First-principles data

[r²SCAN] CdCs₇BC₅₇ (space group Pm, No. 6): theoretical Eg = 0.0 eV
[HSE06] Cu₂IBr (space group P-4m2, No. 115): theoretical Eg = 2.4 eV
[r²SCAN] half-Heusler RuNbSb (space group F-43m, No. 216): theoretical Eg = 0.6 eV
[optB86b-vdW] NbS₂Cl₂ (space group C2/m, No. 12): theoretical Eg = 1.3 eV; vs experiment: band gap 1.89 eV (single crystal, 298 K, indirect, optical absorption)
[r²SCAN+rVV10] lanthanum iron bromide (LaFeBr) (space group P-3m1, No. 164): theoretical Eg = 0.0 eV
[HSE06] lead bismuth vanadium oxide (Pb₂BiVO₆) (space group Cmc2₁, No. 36): theoretical Eg = 3.8 eV
[r²SCAN] hunchunite (PbAu₂), under biaxial strain of +2% in the (001) plane, other dimensions fixed: theoretical Eg = 0.0 eV; vs experiment: unstrained PbAu2 (Fd-3m): band gap 0 eV (a metal, no gap)
[HSE06] β-yttrium pyrosilicate (space group C2/m, No. 12): theoretical Eg = 6.6 eV
[r²SCAN+rVV10] osmium bismuth iodide (OsBi₄I₂) (space group I4/m, No. 87): theoretical Eg = 0.8 eV
[GW (G0W0@PBE)] fluorite-type strontium chloride (space group Fm-3m, No. 225): theoretical Eg = 7.7 eV; vs experiment: band gap 7.5 eV
[PBE] purple plague (AuAl₂) (space group Fm-3m, No. 225), at the lattice parameters of AuGa₂: theoretical Eg = 0.0 eV; vs experiment: unstrained AuAl2 (Fm-3m): band gap 0 eV (a metal, no gap)
[HSE06] potassium radium tin arsenide (K₄Ra₂SnAs₄) (space group P6₁, No. 169): theoretical Eg = 1.1 eV